{"formula": "HfS₄Ti", "sg": "P-4m2", "xc": "MACE-MPA-0 (machine-learned potential)", "unit cell volume (6 atoms) [Å³]": 115.2}
{"formula": "RbRh2P2", "sg": "I4/mmm", "xc": "r²SCAN+rVV10", "unit-cell volume [Å³]": 206.3, "number of formula units Z": 2}
{"formula": "La₄Se₇Y", "sg": "Cm", "xc": "r²SCAN+rVV10", "cell volume [Å³]": 695.0, "number of formula units Z": 2, "volume per atom [Å³]": 28.96}
{"formula": "Ba₂Ga₃Si", "sg": "P-6m2", "xc": "PET-OMAD-S (machine-learned potential)", "unit-cell volume [Å³]": 160.9, "number of atoms in the cell": 6}
{"formula": "GeMgO₃Zn", "sg": "P3m1", "xc": "PBE", "cell volume (12 atoms) [Å³]": 166.1}
{"formula": "Ge₂HfO₈Zr", "sg": "C222", "xc": "MACE-MPA-0 (machine-learned potential)", "volume of the conventional unit cell [Å³]": 306.9, "number of formula units Z": 2, "volume per atom [Å³]": 12.79}
{"formula": "INSr₂", "sg": "R-3m", "xc": "CHGNet 0.3.0 (machine-learned potential)", "unit cell volume (hexagonal axes) [Å³]": 333.9, "number of atoms in the cell": 12}
{"formula": "Ta3AlC2", "sg": "P63/mmc", "xc": "HSE06", "volume of the unit cell (Z = 2) [Å³]": 157.5}
{"formula": "Au₂BaGaGe", "sg": "I-4m2", "xc": "MS-PBEl", "unit cell volume [Å³]": 229.7, "number of atoms in the cell": 10}
{"formula": "HfMg₃Sc₄", "sg": "P4/mmm", "xc": "PET-OMat-S (machine-learned potential)", "unit cell volume [Å³]": 188.4, "number of formula units Z": 1}
{"formula": "AlAuCo", "sg": "F-43m", "xc": "r2SCAN", "remark": "not the ground state", "conventional cell volume (12 atoms) [Å³]": 207.6}
{"formula": "K2NaSr2GaAs2Te2", "sg": "Ibam", "xc": "r2SCAN", "unit cell volume (Z = 4) [Å³]": 1293, "volume per atom [Å³]": 32.33}